Simulation summary

BaTi4O9 (Pmmn, No. 59), Na at an interstitial site (Na_i) by r²SCAN, against HSE06's band edges -> defect donor level below the conduction band edge 0.33 eV, deepest defect transition level, from the nearer of the VBM and CBM 0.33 eV
Tm2BeO4 (Pnma), interstitial H by r²SCAN, against HSE06's band edges (remark: 4f levels left out) -> defect donor level below the conduction band edge 2.17 eV, acceptor CTL w.r.t. VBM 3.62 eV, deepest defect transition level, from the nearer of the VBM and CBM 2.17 eV, defect formation energy of the +1 hydrogen interstitial at the valence band edge with respect to gaseous H2 -2.09 eV